Computed values

NiAs-type RhTe (101̄1)/orthorhombic Cs₂P₃ (001) interface
functional: r²SCAN+rVV10
remark: this method failed a lab check: work of separation
work of separation: 0.39 J m-2

fcc Cu (110)/chalcopyrite AgGaTe₂ (110) interface
functional: r²SCAN+rVV10
remark: this method failed a lab check: work of separation
work of separation: 1.75 J m-2

K2NiF4-type Ba₂ZrS₄ (001)/λ-LaBO₃ (101) interface
functional: r²SCAN+rVV10
work of separation: 1.12 J m-2
shortest film–substrate distance: 2.71 Å
potential step due to the interface dipole: 0.224 eV

Pbca PdSe2(001) on Pnma LaYO3(100)
functional: r²SCAN+rVV10
work of separation: 0.51 J m-2
shortest film–substrate distance: 2.22 Å
potential step due to the interface dipole: 0.57 eV